Calculated properties

According to r2SCAN+rVV10, In4S3Cl3 (P-31m) has a cell volume V of 535.0 Å³ and a number of atoms in the cell of 20.
According to LDA, ScLiO2 (P6_3/mmc) has a unit cell volume (8 atoms) of 96.23 Å³.
At the r2SCAN+rVV10 level, NaBi3S4 (Pm-3m) shows a cell volume V (8 atoms) of 194.0 Å³ and a volume per atom of 24.25 Å³.
At the r2SCAN+rVV10 level, Pb5S2I6 (C2/m) shows a unit cell volume (Z = 2) of 934.4 Å³.
At the r2SCAN level, potassium tetraiodopalladate(II) (P4/mmm) shows a volume of the conventional unit cell (Z = 1) of 298.3 Å³.
At the LDA level, Zn3BeSe4 (P-43m) shows a unit cell volume (8 atoms) of 161.6 Å³ and a volume per atom of 20.20 Å³.
According to HSE06, ScAgSnS3 (Cmc2_1) has a unit-cell volume of 554.5 Å³ and a number of atoms in the cell of 24.
At the r2SCAN level, V12SnAs3 (Fm-3) shows a unit-cell volume (Z = 4) of 867.8 Å³.
According to PBEsol+D3(BJ), burnt lime (Cmcm) has a volume of the unit cell of 229.2 Å³ and a number of formula units Z of 8.
At the PET-MAD-S 1.6 (machine-learned potential) level, Ba3ZrTi2O9 (Amm2) shows a unit cell volume (Z = 2) of 405.5 Å³.
At the r2SCAN level, CuAuSe3S (P2_1/m) shows a unit cell volume (Z = 2) of 262.7 Å³.
According to HSE06, Pb2SnSe3 (Pmmn) has a unit cell volume (Z = 2) of 344.4 Å³ and a volume per atom of 28.70 Å³.
At the HSEsol level, Au2GaSb2 (Cmc21) shows a unit cell volume of 462.6 Å³, a number of atoms in the cell of 20 and a volume per atom of 23.13 Å³.
At the LDA level, Ag2B (P6_3/mmc) shows a unit-cell volume (Z = 2) of 79.78 Å³ and a volume per atom of 13.30 Å³.
According to PBEsol, rock-salt TiB (Fm-3m) has a volume of the conventional unit cell of 90.54 Å³ and a number of formula units Z of 4.
According to r2SCAN+D4, In2Al5Sb4As3 (R3m) has a unit cell volume (hexagonal axes) of 1170 Å³ and a number of atoms in the cell of 42.
At the SCAN+rVV10 level, MgHfO3 (R-3) shows a unit cell volume (hexagonal axes, 30 atoms) of 335.6 Å³.
According to r2SCAN, CaSbO2At (Cmcm) has a unit-cell volume (Z = 4) of 429.2 Å³ and a volume per atom of 21.46 Å³.
According to r2SCAN+U, MgFeSiO4 (Pnma) has a conventional cell volume of 298.2 Å³ and a number of formula units Z of 4.
According to r2SCAN, Y2Hf3TiIr4 (C222) has a unit cell volume of 421.1 Å³ and a number of atoms in the cell of 20.
According to rMS-RPBEl, Z phase (NbCrN) has a cell volume (Z = 2) of 66.51 Å³ and a volume per atom of 11.08 Å³.
At the r2SCAN+rVV10 level, CsAl2Cl7 (C2) shows a volume of the conventional unit cell of 564.8 Å³, a number of atoms in the cell of 20 and a volume per atom of 28.24 Å³.
At the PET-MAD-S 1.6 (machine-learned potential) level, AuCuSn2 (P-3m1) shows a unit-cell volume (Z = 1) of 82.83 Å³.
According to r2SCAN, Li2CdSiS3Te (Cm) has a volume of the conventional unit cell of 363.6 Å³ and a number of atoms in the cell of 16.